AgCd2AlO4 (space group I-42m), at 300 K
functional: r²SCAN
median phonon MFP for thermal transport: 3.2 nm
median velocity of the phonons responsible for heat conduction: 1.7 km s⁻¹
median phonon lifetime (heat-carrying modes): 1.8 ps

Na4OsH6 (space group R-3c), at 300 K
functional: r²SCAN
median phonon MFP for thermal transport: 22 nm
median velocity of the phonons responsible for heat conduction: 2.4 km s⁻¹